Q: What does r2SCAN meta-GGA give for G-phase Sc6Co16Si7?
A: The conventional cell volume (116 atoms) is 1466 Å³ and the volume per atom is 12.64 Å³.

Q: What does r²SCAN+rVV10 give for Mo5 Ni2 Ru3 (space group Cm, No. 8)?
A: The volume of the conventional unit cell (20 atoms) is 277.6 Å³.

Q: What does PET-MAD-S 1.6 (machine-learned potential) give for Ag4C4N4Te3S (space group Pm)?
A: The unit cell volume is 387.9 Å³ and the number of atoms in the cell is 16.

Q: What does HSE06 hybrid DFT give for Nb4Mo3Pt (space group Pmmm)?
A: The unit cell volume is 131.7 Å³, the number of formula units Z is 1 and the volume per atom is 16.47 Å³.

Task: estimate the PBE+U result for F6 Ga1 Mn1 Na1 (space group P-31c, No. 163).
Answer: unit cell volume 230.8 Å³ and number of atoms in the cell 18

Task: estimate the HISS result for As2 La3 S1 (space group Immm, No. 71).
Answer: conventional cell volume (12 atoms) 337.3 Å³

Q: What does PBE+D3(BJ) give for GeSiO4 (space group P21)?
A: The cell volume is 159.6 Å³, the number of formula units Z is 2 and the volume per atom is 13.30 Å³.

Q: What does r²SCAN+rVV10 give for Se4 Ti1 Zr1 (space group P2/c, No. 13)?
A: The volume of the unit cell is 286.7 Å³ and the number of atoms in the cell is 12.

Q: What does RPBE give for Ag3 Br2 H1 (space group P-3m1, No. 164)?
A: The unit cell volume is 125.7 Å³ and the number of atoms in the cell is 6.

Q: What does DFT (PBEsol) give for Fe1 Nb2 O9 Sr3 (space group P-3m1, No. 164)?
A: The unit cell volume is 190.0 Å³ and the number of formula units Z is 1.

Q: What does rVV10 give for Cd1 Pb1 Se2 (space group P-6m2, No. 187)?
A: The unit cell volume is 282.9 Å³ and the number of formula units Z is 2.

Task: estimate the HISS result for Au4 Sb1 Sn1 (space group P4mm, No. 99).
Answer: cell volume 123.8 Å³ and number of atoms in the cell 6

Q: What does r2SCAN meta-GGA give for Al3 Ca2 Ga1 Se8 (space group Pm, No. 6)?
A: The unit cell volume (14 atoms) is 356.4 Å³.

Q: What does HSE06 hybrid DFT give for BaLa5O8 (space group I-4)?
A: The conventional cell volume is 441.9 Å³ and the number of formula units Z is 2.

Q: What does DFT (PBE) give for Br3 Cl3 Cs2 Ge2 (space group P-4m2, No. 115)?
A: The unit-cell volume is 330.1 Å³, the number of formula units Z is 1 and the volume per atom is 33.01 Å³.

Task: estimate the r²SCAN+rVV10 result for defect chalcopyrite HgIn2Te4.
Answer: unit cell volume 492.0 Å³ and number of atoms in the cell 14

Task: estimate the PET-OMAD-S (machine-learned potential) result for Pt (space group Fm-3m).
Answer: cell volume 59.99 Å³ and number of atoms in the cell 4

Q: What does r2SCAN meta-GGA give for Ge1 Si2 Sn1 (space group P-4m2, No. 115)?
A: The unit-cell volume (4 atoms) is 96.80 Å³ and the volume per atom is 24.20 Å³.

Task: estimate the r²SCANh result for Cu15 Ge8 S32 Tl1 Zn8 (space group P-4, No. 81).
Answer: unit-cell volume 1216 Å³ and number of formula units Z 1

Task: estimate the PET-OMat-S (machine-learned potential) result for As1 Ba1 Tl1 (space group P3m1, No. 156).
Answer: unit-cell volume 104.9 Å³, number of formula units Z 1 and volume per atom 34.96 Å³

Q: What does PET-MAD-S 1.6 (machine-learned potential) give for monoclinic zirconia (space group P21/c, No. 14)?
A: The cell volume V is 141.8 Å³ and the number of atoms in the cell is 12.

Q: What does r2SCAN meta-GGA give for NiTi2O5 (space group Cmcm)?
A: The unit cell volume is 359.0 Å³ and the number of formula units Z is 4.

Q: What does r2SCAN meta-GGA give for Sr2Ca2Bi2O (space group Imm2)?
A: The unit cell volume is 412.1 Å³ and the number of formula units Z is 2.

Q: What does AM05 give for B2 MgLa (space group Pm-3m)?
A: The volume of the unit cell (Z = 1) is 60.07 Å³ and the volume per atom is 30.03 Å³.

Task: estimate the r2SCAN meta-GGA result for FeWN2 (space group P63/mmc).
Answer: unit cell volume (8 atoms) 78.56 Å³

Q: What does DFT-LDA give for Bi1 Li1 O6 Ti2 (space group P4mm, No. 99) (remark: doubtful: it relaxed to a cell whose proportions differ from the given one's by over 8%)?
A: The unit cell volume (10 atoms) is 118.0 Å³.

Q: What does DFT (PBEsol) give for Ge5 Hf1 Si4 (space group Cm, No. 8)?
A: The unit cell volume is 453.1 Å³ and the number of formula units Z is 2.

Task: estimate the HSE06 hybrid DFT result for B1 N1 Zr2 (space group Cmcm, No. 63).
Answer: conventional cell volume (Z = 4) 203.2 Å³

Task: estimate the EAM (force field) result for Ag1 Ta3 W4 (space group Pm, No. 6).
Answer: cell volume V 135.9 Å³, number of atoms in the cell 8 and volume per atom 16.98 Å³

Q: What does DFT (PBEsol) give for PbCdZn6Se8 (space group P-42m)?
A: The unit cell volume is 397.2 Å³ and the number of atoms in the cell is 16.

Q: What does r²SCAN+U give for Fe1 O8 W2 Y1 (space group P-1, No. 2)?
A: The unit-cell volume is 288.5 Å³ and the number of atoms in the cell is 24.

Q: What does r²SCAN+rVV10 give for Hf1 Sc2 Te5 (space group C2/m, No. 12)?
A: The volume of the unit cell is 492.0 Å³ and the number of atoms in the cell is 16.